According to r²SCAN, V2CoSi2 (Immm) has a mean density of states in a window of roughly ±0.2 eV centred on E$_F$ of 0.743 states/eV per atom.

At the WC level, Nb5Fe (Cmmm) (on the lattice of V5Fe) shows a mean density of states in a window of roughly ±0.2 eV centred on E$_F$ of 0.587 states/eV per atom.

According to HSE03, tetragonal LaCoGa$_5$ (P4/mmm, #123) has a mean density of states in a window of roughly ±0.2 eV centred on E$_F$ of 0.303 states/eV per atom.

At the HSEsol+SOC level, tetragonal CaAg$_6$Ga$_2$ (P4/mmm, #123) (remark: doubtful: the k-mesh, or the interpolation on it, may be too coarse) shows a mean density of states in a window of roughly ±0.2 eV centred on E$_F$ of 0.241 states/eV per atom.

According to r²SCAN, cubic NbNi$_5$ (F-43m, #216) has a mean density of states in a window of roughly ±0.2 eV centred on E$_F$ of 0.718 states/eV per atom.

At the r²SCAN level, tetragonal La$_4$Ag$_3$Au (P4/mmm, #123) (P = 4 GPa) shows a mean density of states in a window of roughly ±0.2 eV centred on E$_F$ of 0.903 states/eV per atom.

At the WC level, Ru2Ni3Ag (P4/mmm) shows a mean density of states in a window of roughly ±0.2 eV centred on E$_F$ of 1.320 states/eV per atom.

At the r²SCAN level, tetragonal Co$_2$HfSi$_2$ (I4/mmm, #139) (+1% axial strain in the [110] direction) shows a mean density of states in a window of roughly ±0.2 eV centred on E$_F$ of 0.451 states/eV per atom, a strain energy per atom of 1.387 meV atom⁻¹ and a stress along the uniaxial loading direction (positive for tension) of 3.205 GPa.

According to r²SCAN, SrMgZnGa2 (I-4m2) (at 4 GPa) has a mean density of states in a window of roughly ±0.2 eV centred on E$_F$ of 0.374 states/eV per atom.

According to HSE, L12 TiNi$_3$ (Pm-3m, #221) has a mean density of states in a window of roughly ±0.2 eV centred on E$_F$ of 0.256 states/eV per atom, an average band velocity magnitude at E$_F$ of 2.924 10⁵ m/s, a polycrystalline shear modulus in the Voigt-Reuss-Hill approximation of 105.2 GPa, an E$_{VRH}$ of 270.8 GPa, an elastic tensor component C$_{11}$ of 316.0 GPa and an elastic tensor component C$_{12}$ of 160.4 GPa.

According to LDA, the (11-20) surface of trigonal Y$_2$RhZn$_6$ (P-3m1, #164) (8.4 Å thin film) has a mean density of states in a window of roughly ±0.2 eV centred on E$_F$ of 0.628 states/eV per atom.

At the GGA-PBEsol level, orthorhombic GaInNAs (Pmn2$_1$, #31) (-3% equibiaxial strain in (001), other strain components zero) shows a mean density of states in a window of roughly ±0.2 eV centred on E$_F$ of 0.026 states/eV per atom, a strain energy per atom of 23.46 meV atom⁻¹ and an average in-plane stress (tensile positive) of -7.200 GPa.

According to WC, orthorhombic MnCo$_4$Tl$_2$In (Pmmm, #47) has a mean density of states in a window of roughly ±0.2 eV centred on E$_F$ of 0.846 states/eV per atom, an electron spin polarization in an energy window around E$_F$ of -2.32 % and a largest local spin magnetic moment μ$_{spin}$ of 3.094 μ_B.

At the HSE level, tetragonal EuPd$_2$Si$_2$ (P4/nmm, #129) shows a mean density of states in a window of roughly ±0.2 eV centred on E$_F$ of 0.396 states/eV per atom, an electron spin polarization in an energy window around E$_F$ of 5.91 % and a largest local spin magnetic moment μ$_{spin}$ of 6.920 μ_B.

According to HSE, cubic Mn$_2$CoSn (F-43m, #216) (+2% equibiaxial strain in (111), other strain components zero) has a mean density of states in a window of roughly ±0.2 eV centred on E$_F$ of 0.680 states/eV per atom, a strain energy per atom of 8.272 meV atom⁻¹ and an average in-plane stress (tensile positive) of 2.840 GPa.

At the r2SCAN+rVV10 level, tetragonal TiRuAgAl (I-4m2, #119) shows a mean density of states in a window of roughly ±0.2 eV centred on E$_F$ of 0.652 states/eV per atom and an average band velocity magnitude at E$_F$ of 3.592 10⁵ m/s.

At the GGA-PBEsol level, Cu3Au-type TiIr$_3$ (+1% isotropic strain within the (111) plane) shows a mean density of states in a window of roughly ±0.2 eV centred on E$_F$ of 0.686 states/eV per atom, an average band velocity magnitude at E$_F$ of 4.800 10⁵ m/s, a strain energy per atom of 6.403 meV atom⁻¹ and an average in-plane stress (tensile positive) of 7.046 GPa.

According to LDA (VWN), orthorhombic Ta$_2$WSi$_6$ (C222, #21) has a mean density of states in a window of roughly ±0.2 eV centred on E$_F$ of 0.284 states/eV per atom.

At the r2SCAN-L level, orthorhombic WRuRhPt (Pmmm, #47) shows a mean density of states in a window of roughly ±0.2 eV centred on E$_F$ of 0.835 states/eV per atom and an average band velocity magnitude at E$_F$ of 3.558 10⁵ m/s.

According to r²SCAN, the (100) surface of tetragonal Au$_3$Cu (I4/mmm, #139) (4.0 Å thin film) has a mean density of states in a window of roughly ±0.2 eV centred on E$_F$ of 0.351 states/eV per atom.

At the mBEEF level, FeB-type titanium monoboride (+1.2% isotropic strain within the (010) plane) shows a mean density of states in a window of roughly ±0.2 eV centred on E$_F$ of 0.480 states/eV per atom.

According to r2SCAN+rVV10, Sr3PdCu (P21/m) has a mean density of states in a window of roughly ±0.2 eV centred on E$_F$ of 0.531 states/eV per atom.

According to GGA-PBEsol, the (100) surface of Ba3LaO4 (I4/mmm) (5.4 Å film) has a mean density of states in a window of roughly ±0.2 eV centred on E$_F$ of 0.395 states/eV per atom.

According to SCAN, In2AlP2Sb (P-3m1) has a mean density of states in a window of roughly ±0.2 eV centred on E$_F$ of 0.360 states/eV per atom.